Simulation summary

Q: What does r2SCAN+rVV10 give for CoRb$_2$S$_2$ (Ibam) (300 K)?
A: The force from third-order IFCs as % of that from second-order IFCs at classical thermal displacements is 26, the four-phonon scattering as a percentage of all scattering of heat-carrying phonons is 10 and the percentage of κ$_{lat}$ carried by phonon coherences is 8.

Q: What does r2SCAN+rVV10 give for AlBe$_2$LiTe$_4$ (I$\bar{4}$2m)?
A: The electron effective mass m* is 0.51 m_e.

Q: What does DFT (r2SCAN) give for Mg2CdZnO4 (I-42m) (at 600 K)?
A: The force from third-order IFCs as % of that from second-order IFCs at classical thermal displacements is 29, the four-phonon scattering as a percentage of all scattering of heat-carrying phonons is 14 and the percentage of κ$_{lat}$ carried by phonon coherences is 4.

Task: estimate the r2SCAN and HSE06 result for NpO$_5$I (Pna2$_1$).
Answer: frequency ω of the strongest infrared-active mode 730 cm⁻¹, maximum IR mode intensity 1084 km/mol, sum of infrared (IR) band intensities 5197 km/mol and maximum polar-mode LO frequency ω$_{LO}$ 874 cm⁻¹

Task: estimate the hybrid DFT (HSE06) result for InIrSr$_2$O$_6$ (C2/m).
Answer: maximum local spin moment 1.079 Bohr magnetons

Task: estimate the DFT (r2SCAN) result for SnZnMg$_{30}$O$_{32}$ (P4/mmm).
Answer: Zn-site V$_{zz}$ -8.42 ×10²¹ V/m², η$_Q$(Zn) 0.00, absolute value of the nuclear quadrupole coupling constant of zinc 24.8 MHz, highest-frequency Zn NQR line 7.45 MHz, Sn-site V$_{zz}$ 1.04 ×10²¹ V/m² and η$_Q$(Sn) 0.00

Task: estimate the DFT (r2SCAN) result for Fe4Ni (I4/m).
Answer: magnetic moment 2.34 μ_B/atom
In the lab, Fe0.8Ni0.2 (alloy) shows a saturation moment per atom of 2.22 μB.

Task: estimate the r2SCAN with HSE06 band edges result for Rh3Cr on amorphous ZrO2 (remark: a learned potential made the glass; doubtful).
Answer: p-SBH 3.37 eV